r2SCAN+D3(BJ)-ATM run on triclinic C8H12O4 (P-1, triclinic), at 6 GPa finished: hole mass (harmonic mean over directions) = 1.966 m_e
HSE06 + SOC run on monoclinic Zn2(BO3)(OH) (P21, monoclinic), holes finished: Seebeck coefficient at 300 K (doping 1e+18 per cm³) = 733 μV/K, Seebeck coefficient at 300 K (doping 1e+19 per cm³) = 535 μV/K, Seebeck coefficient at 300 K (doping 1e+20 per cm³) = 337 μV/K, Seebeck coefficient at 300 K (doping 1e+21 per cm³) = 142 μV/K
r2SCAN+rVV10 run on Ba2MgO3 (Immm) finished: net magnetic moment = 0.00 μB/atom
r2SCAN with hybrid band edges run on 4H-SiC with an Al0.5Si0.5N1.17 overlayer (remark: a learned potential made the glass; this method failed a lab check: barrier for electrons) finished: electron barrier = 1.142 eV
DFT (r2SCAN) run on Cu(W) alloy at 700 K finished: free energy of segregation to grain boundaries = -0.338 eV, segregation energy at the deepest site = -0.516 eV, volume added per dissolved atom = 5.81 Å³
AM05 run on Rb3NbO4 (I-42m) finished: hole mass (harmonic mean over directions) = 3.888 m_e
DFT (r2SCAN) run on tetragonal HfPt6Sb (P4/mmm, tetragonal) finished: mean interband ε2 from 800 to 2500 nm = 22
r2SCAN+rVV10 run on Fm-3m copper(100)/P42/nmc hafnium oxide (001) interface, coincidence cell 4 finished: shortest distance across = 1.99 Å, interface dipole = 0.202 eV
DFT (r2SCAN) run on Cu2ZnGeS2Se2 (I-42m, tetragonal), random alloy finished: mean nearest neighbour distances (Cu–S) = 2.28 Å, mean nearest neighbour distances (Cu–Se) = 2.40 Å, mean nearest neighbour distances (Zn–S) = 2.37 Å, mean nearest neighbour distances (Zn–Se) = 2.46 Å, mean nearest neighbour distances (Ge–S) = 2.28 Å, mean nearest neighbour distances (Ge–Se) = 2.39 Å
DFT (r2SCAN) run on monoclinic Y2RhCu (P21/m, monoclinic) finished: mean Bader charge (Y) = 1.57 e, mean Bader charge (Rh) = -1.99 e, mean Bader charge (Cu) = -1.15 e
r2SCAN+rVV10 run on YSc6Te8 (Fm-3m) finished: mean Bader charge (Y) = 1.73 e, mean Bader charge (Sc) = 1.56 e, mean Bader charge (Te) = -1.38 e
vdW-DF-cx run on rocksalt CrN (Fm-3m, cubic) (remark: the same as without the splitting, since it is a metal in vdW-DF-cx) finished: highest phonon at Γ with LO-TO splitting = 552 cm⁻¹
r2SCAN+U run on tetragonal CoNb2O6 (P42/mnm, tetragonal) finished: mean spins with what they induce (Co) = 3 μB
MACE-MPA-0 (machine-learned potential) run on GaInSSe (R3m) (remark: doubtful: it relaxed to a cell whose proportions differ from the given one's by over 8%) finished: elastic constant C44 = 8.10 GPa, Poisson's ratio (Hill average) = 0.317, longitudinal speed of sound in a polycrystal = 2.917 km/s, transverse speed of sound in a polycrystal = 1.511 km/s, elastic Debye temperature = 175.4 K
DFT (r2SCAN) run on monoclinic Cr2Co3Ir3 (Pm, monoclinic) finished: states at the Fermi level = 0.61 per eV per atom
HSE06 + SOC run on InxAl1−xAs (x = 0.4375)/InAs1−xPx (x = 0.375) interface on InP(001) finished: electron barrier from the first layer into the second = -0.609 eV, hole barrier from the first layer into the second = -0.222 eV, theoretical first layer's gap = 1.528 eV, theoretical second layer's gap = 0.697 eV
DFT (LDA) run on rhombohedral NaGeP (R3m, rhombohedral) finished: mean electron effective mass = 0.27 m_e
DFT (PBEsol) run on SnPd2Cu (Fm-3m) finished: lowest optical phonon at the zone centre (negative if imaginary) = 126.4 cm⁻¹
hybrid DFT (HSE06) run on monoclinic Na8Ga2O7 (P21/c, monoclinic), magnesium-on-sodium substitution, on the 4e position, fractional coordinates -0.0, 0.23, 0.13 (remark: further charges may be stable) finished: transition level above valence band (+1/0) = 3.90 eV, transition level below conduction band (+1/0) = 0.07 eV
r2SCAN+U run on Sr3CaMnO6 (R-3c) finished: electron density of states mass = 14 m_e, effective density of conduction states at 300 K = 1.3e+21 per cm³, distance to the next conduction band of its spin = 0.00 eV, hole mass = 14 m_e, hole density of states mass = 9.8 m_e, effective density of valence states at 300 K = 7.7e+20 per cm³
OFR2 run on FeCo2Ni2Pt (Amm2), Amm2 order with 50% unlike pairs finished: net magnetic moment = 1.33 μB/atom
DFT (r2SCAN) run on LaCo2Zn3 (Pmma) finished: largest spin moment within a sphere = 1.60 μB
DFT (r2SCAN) run on hexagonal Zr5Si3N (P63/mcm, hexagonal) finished: absorption of a small sphere in water (400 to 700 nm) = 12 μm²/μm³, absorption of a small sphere in water (700 to 1350 nm) = 5.5 μm²/μm³
r2SCAN+U, with HSE06's ε∞ run on triclinic MgVO3 (P-1, triclinic) finished: static dielectric constant = 16.7
r2SCAN + SOC run on CaSn(BO3)2 (R-3) finished: valence spin splitting = 0.00 meV, valence spin splitting coefficient α = 0.00 eV Å, conduction spin splitting = 0.00 meV, conduction spin splitting coefficient α = 0.00 eV Å
DFT (r2SCAN) run on trigonal RbKPb2P2 (P3m1, trigonal) finished: theoretical band gap = 0.71 eV
DFT (r2SCAN) run on orthorhombic Sc5Si2Sb2(100) (Cmce, orthorhombic) finished: work function = 4.44 eV
hybrid DFT (HSE06) run on cubic In2O3, vacancy–molybdenum complex (V_{In}–Mo_{In}) (remark: the host may rearrange around Mo_In–v_In(+3)) finished: binding energy (positive if they attract) (Mo_In(+3) + v_In(0) → Mo_In–v_In(+3)) = 1.22 eV
TASK run on tetragonal MnLi2SiTe4 (I-42m, tetragonal), fixed MgLi2SiTe4 cell finished: net magnetic moment = 0.63 μB/atom
DFT (r2SCAN) run on tetragonal Nb2Zn (P42/mnm, tetragonal) finished: nearest neighbours (Nb–Nb) = 2.58 Å, nearest neighbours (Zn–Zn) = 2.58 Å
hybrid DFT (HSE06) run on orthorhombic AmIBr (Pnma, orthorhombic) finished: theoretical band gap = 2.07 eV
DFT (LDA) run on monoclinic NaLiZrSe3 (C2/m, monoclinic) (remark: doubtful: it includes the strain energy of another functional's geometry) finished: formation energy = -1.32 eV/atom